HfVSe3Te (#156) / PBEsol+DMFT / Sommerfeld constant 33.948 mJ/(mol K²)
Hg2SO4 (P2/c) / r2SCAN+rVV10 / vibrational entropy at 50 K 43.4 J/(mol K) / vibrational entropy at 100 K 87.5 J/(mol K) / vibrational entropy at 200 K 151.2 J/(mol K) / vibrational entropy at 298 K 197.4 J/(mol K) / vibrational entropy at 600 K 296.1 J/(mol K) / vibrational entropy at 1000 K 378.7 J/(mol K) [experimental value: standard entropy = 200.7 J/(mol K) (monoclinic, 298 K)]
CaZnUO5 (P21/m) / PET-OMat, harmonic, at constant volume, on a structure that the potential relaxed and DFT didn't / harmonic vibrational heat capacity at T = 298 K using a machine-learning force field (MLFF) 162.4 J/(mol K)
nickel molybdenum fluoride NiMoF6 (#148) / r2SCAN+U / isochoric molar heat capacity at 50 K 29.6 J/(mol K) / isochoric molar heat capacity at 100 K 80.8 J/(mol K) / isochoric molar heat capacity at 200 K 140.0 J/(mol K) / isochoric molar heat capacity at 298 K 166.4 J/(mol K) / isochoric molar heat capacity at 600 K 189.6 J/(mol K) / isochoric molar heat capacity at 1000 K 196.0 J/(mol K)
intermetallic Ti6IrSn2 (#189) / r²SCAN / convex hull distance ΔE_hull 37 meV/atom / energy of cohesion 5.12 eV/atom / D(EF) 0.48 per eV per atom / Sommerfeld parameter γ from the bare DOS at EF 10.26 mJ/(mol K²) / crystal density 7.29 g/cm³ / ΔHf (incl. SOC) -0.480 eV/atom
yttrium rhodium boride YRh4B (#191) / r²SCAN / convex hull distance ΔE_hull 119 meV/atom / energy of cohesion 5.92 eV/atom / D(EF) 0.84 per eV per atom / Sommerfeld parameter γ from the bare DOS at EF 11.88 mJ/(mol K²) / crystal density 9.44 g/cm³
intermetallic Ti5Nb4Al (#123), lattice fixed to that of Ti5W4Al / PBEsol+DMFT / Sommerfeld constant 45.77 mJ/(mol K²)
intermetallic Hf6Rh5Zn (#71) / r²SCAN / convex hull distance ΔE_hull 75 meV/atom / energy of cohesion 6.33 eV/atom / D(EF) 0.74 per eV per atom / Sommerfeld parameter γ from the bare DOS at EF 21.0 mJ/(mol K²) / crystal density 13.13 g/cm³ / ΔHf (incl. SOC) -0.762 eV/atom
uranium hafnium nitride UHf3N4 (#166) / r²SCAN / convex hull distance ΔE_hull 12 meV/atom / energy of cohesion 7.31 eV/atom / D(EF) 0.38 per eV per atom / Sommerfeld parameter γ from the bare DOS at EF 7.28 mJ/(mol K²) / crystal density 13.98 g/cm³ / ΔHf (incl. SOC) -1.843 eV/atom
intermetallic Zr3Mn2Fe (#123) / r²SCAN / convex hull distance ΔE_hull 119 meV/atom / energy of cohesion 4.71 eV/atom / D(EF) 0.96 per eV per atom / Sommerfeld parameter γ from the bare DOS at EF 13.50 mJ/(mol K²) / crystal density 6.69 g/cm³
intermetallic Y2NiAl8 (#123) / r²SCAN / convex hull distance ΔE_hull 34 meV/atom / energy of cohesion 4.25 eV/atom / D(EF) 0.26 per eV per atom / Sommerfeld parameter γ from the bare DOS at EF 6.8 mJ/(mol K²) / crystal density 3.82 g/cm³
tantalum aluminum boride TaAlB4 (#71) / r²SCAN / convex hull distance ΔE_hull 58 meV/atom / energy of cohesion 6.42 eV/atom / D(EF) 0.15 per eV per atom / Sommerfeld parameter γ from the bare DOS at EF 2.16 mJ/(mol K²) / crystal density 7.86 g/cm³ / ΔHf (incl. SOC) -0.367 eV/atom